Computed values

| Compound | Space group | Case | Functional | Remark | Result |
|---|---|---|---|---|---|
| ordered Hf0.5Zr0.5O2 | Pc | (Mg_Hf + Y_Zr) complex, an ordered alloy | PBE0 | the host may rearrange around Mg_Hf(0) | E_bind ((Mg_Hf-Y_Zr)[−] formed from Mg_Hf[0] + Y_Zr[−], isolated defects minus complex) 0.37 eV |
| sinoite (Si2N2O) | - | (F_O + V_Si) complex | r2SCAN | the host may rearrange around F_O–v_Si(0); v_Si can rearrange into a lower defect | E_bind ((F_O-V_Si)[0] formed from F_O[+] + V_Si[−], isolated defects minus complex) 3.67 eV |
| alpha-quartz SiO2 | P3_221 | (C_O + F_i) complex | PBE0 | C_O–F_i(+3) can rearrange into a lower defect; C_O–F_i(+3) may not be converged; C_O–F_i can rearrange into a lower defect; the host may rearrange around C_O–F_i(+3); F_i(+1) can rearrange into a lower defect; F_i can rearrange into a lower defect | E_bind ((C_O-F_i)[3+] formed from C_O[2+] + F_i[+], isolated defects minus complex) 4.30 eV |
| monoclinic HfO2 | - | (S_O + H_i) complex | HSE06 | S_O–H_i(+7) is lower with its parts further apart; S_O–H_i(+7) may not be converged; S_O(+8) may not be converged; a level of S_O–H_i may be missing | E_bind (Fermi level at the host's own trapped hole's level, isolated defects minus complex) -1.57 eV |
| alpha-quartz GeO2 | P3121 | N on O's site next to interstitial H | HSE06 | - | E_bind ((N_O-H_i)[2+] formed from N_O[+] + H_i[+], isolated defects minus complex) -0.67 eV; E_bind ((N_O-H_i)[+] formed from N_O[0] + H_i[+], isolated defects minus complex) 0.68 eV; E_bind ((N_O-H_i)[0] formed from N_O[−] + H_i[+], isolated defects minus complex) 2.81 eV |
| GaN (gallium nitride) | - | (In_Ga + F_i) complex | HSE06 | In_Ga–F_i can rearrange into a lower defect; F_i can rearrange into a lower defect | E_bind (Fermi level in the middle of the gap, isolated defects minus complex) 0.24 eV; E_bind (Fermi level at the conduction band minimum, isolated defects minus complex) 0.24 eV; E_bind (neutral pair from neutral constituents, isolated defects minus complex) 0.12 eV |
| AlN (aluminum nitride) | - | (Ga_Al + Li_Al) complex | HSE06 | - | E_bind (Fermi level at the valence band maximum, isolated defects minus complex) 0.00 eV; E_bind (Fermi level in the middle of the gap, isolated defects minus complex) -0.01 eV; E_bind (Fermi level at the conduction band minimum, isolated defects minus complex) -0.01 eV; E_bind (neutral pair from neutral constituents, isolated defects minus complex) 0.02 eV |
| monoclinic ZrO2 | - | (Ge_Zr + Si_Zr) complex | HSE06 | a level of Ge_Zr–Si_Zr may be missing | E_bind (Fermi level at the host's own trapped hole's level, isolated defects minus complex) 0.14 eV; E_bind (Fermi level in the middle of the gap, isolated defects minus complex) 0.47 eV; E_bind (neutral pair from neutral constituents, isolated defects minus complex) 0.47 eV |
| InP (indium phosphide) | - | (O_P + Zn_In) complex | HSE06 | - | E_bind ((O_P-Zn_In)[0] formed from O_P[+] + Zn_In[−], isolated defects minus complex) 0.77 eV |
| beta-Si3N4 | P6_3/m | (O_N + Si_N) complex | HSE06 | the host may rearrange around O_N(-1) | E_bind ((O_N-Si_N)[2−] formed from O_N[−] + Si_N[−], isolated defects minus complex) 0.36 eV |